First-principles data

Compound  Space group  Functional  Remark  net magnetisation [μB per formula unit]
Ba2NiVS6  P-3m1  GGA-PBEsol  -  0.00
HfSi2O6  C2/c  GGA-PBEsol  -  0.00
Sr6Ru5O18  P3, No. 143  r²SCAN  -  2.00
CdNpI6  P-31m, No. 162  r2SCAN+rVV10  -  0.00
LiSi8  R3m  r²SCAN  -  0.00
CoCu  P-6m2, No. 187  PW91  -  1.66
WTi2ReS8  P3m1, No. 156  rev-vdW-DF2  another spin order may be lower  0.50
Ta3Ga2  P4/mbm, No. 127  r²SCAN  -  0.00
VFeAs2  Pmc21, No. 26  PBEsol+SOC  other calculations of this phase find no net moment  1.80
ScVN2  I41/amd, No. 141  GGA-PBEsol  -  0.00
MnPd4Cu4  I4/mmm  r²SCAN  -  4.53
ZrGeSi  Cmcm, No. 63  GGA-PBEsol  -  0.00